Compound & Symmetry & Method & Remark & Result \\
\hline
niobium ruthenium phosphide (NbRuP) & #62 & r2SCAN+D3(BJ)-ATM & - & conventional cell volume (12 atoms) 167.7 Å³ \\
HgGaAsTe & #8 & DFT (PBEsol) & doubtful: it relaxed to a cell whose proportions differ from the given one's by over 8% & volume of the conventional unit cell (Z = 2) 224.7 Å³ \\
VSnS₃Te & #156 & rVV10 & doubtful: it relaxed to a cell whose proportions differ from the given one's by over 8% & volume of the conventional unit cell (6 atoms) 138.5 Å³ \\
barium iodate (Ba(IO₃)₂) & #15 & DFT (PBE) & - & cell volume 711.0 Å³; number of formula units Z 4; volume per atom 19.75 Å³ \\
VTeF & #131 & r2SCAN+rVV10 & - & cell volume (Z = 2) 118.7 Å³ \\
titanium tantalum niobium nitride (TiTa₂Nb₂N₅) & #12 & SevenNet-l3i5 (machine-learned potential) & - & unit-cell volume 213.8 Å³; number of formula units Z 2 \\
LiZrRuH6 & F-43m & r2SCAN meta-GGA & - & unit cell volume 285.5 Å³; number of atoms in the cell 36 \\
Ta-Nb-Pd compound TaNb₆Pd & #139 & PET-MAD-S 1.6 (machine-learned potential) & - & volume of the conventional unit cell 283.1 Å³; number of atoms in the cell 16 \\